Simulation summary

r2SCAN predicts that LiRhPtZn in F-43m has a density of 11.76 g/cm³, an energy above competing phases of 86 meV/atom, a cohesive energy of 3.99 eV/atom and a states at Fermi level of 0.45 per eV per atom.
optB86b-vdW gives CsTaTe3 in P63/mmc a density of 6.59 g/cm³, an energy above competing phases of -2 meV/atom and a states at Fermi level of 0.43 per eV per atom.
HSE06 predicts that SnP2Se2S4 in P1, No. 1 has a calculated band gap of 1.54 eV.
PBE gives SrCaY2O5 in Cmcm an energy of formation of -3.23 eV per atom.
r2SCAN+rVV10 predicts that Cs3ZnCl5 in I4/mcm has a density of 3.58 g/cm³ and a cohesive energy of 3.29 eV/atom.
r2SCAN+U gives KCrF3 in Fmmm, No. 69 a density of 3.39 g/cm³ and an energy above competing phases of 71 meV/atom.
r2SCAN gives KCaF3 fluoroperovskite in Pm-3m, No. 221 a lowest optical phonon at the zone centre (negative if imaginary) of -39.34 cm⁻¹.
HSE06 predicts that BaLa2S4 in I-42d, No. 122 has a calculated band gap of 3.01 eV.
PBEsol gives alpha-ThSi2-type CaSi2 a density of 2.660 g/cm³, a mean distance to the nearest neighbour of 2.548 Å, a lattice constant a of 4.223 Å, a lattice constant c of 13.48 Å and a mean distance from the Ca site to its 12 nearest neighbours of 3.154 Å. As measured, it has a density of 2.58 g/cm³ (α-ThSi2 type, high-pressure high-temperature synthesised form, X-ray diffraction) and a = 4.283, c = 13.52 Å (tetragonal).
r2SCAN gives Si2P4O3F2 in C2 a volume of 19.6 Å³ per atom.
rev-vdW-DF2 gives a 2D sheet of In2TeSe in R3m, No. 160 (3 ML) (remark: doubtful) a surface ionization energy of 5.13 eV.
r2SCAN+rVV10 gives CdAs2 in I4122, No. 98 a mean mass of the heavier carrier of 0.44 mₑ.
r2SCAN+D4 gives C6O2N4S2 in P-1, No. 2 a density of 1.94 g/cm³ and an energy above competing phases of 351 meV/atom.
r2SCAN predicts that EuRhIr in Imma has a net moment of 2.07 μB per atom.
r2SCAN gives YSi2 in I4/mmm a density of 3.644 g/cm³, a mean distance to the nearest neighbour of 2.422 Å, a lattice constant a of 4.093 Å, a lattice constant c of 7.892 Å and a mean distance from the Si site to its first shell of neighbours of 2.213 Å. Experiment gives YSi2 (phase not stated) a density of 4.35 g/cm³ (pycnometry).
r2SCAN predicts that Mn2ScTaO6 in R3, No. 146 has an energy of formation of -2.84 eV per atom.